Simulation summary

Hf3Cr3Si3H2 (space group Pmmn), (032) surface | r2SCAN | work function φ 4.12 eV
PbTe3 (space group #123), (211) surface plane | r2SCAN+rVV10 | work function φ 4.55 eV
Gd2Ir3Al9 (space group #63), (110) surface plane, top layer Al, then GdIr2Al5 | r2SCAN | work function φ 4.39 eV
PrCr2Si2C (space group #123), (001) surface plane | PBEsol | work function φ 2.61 eV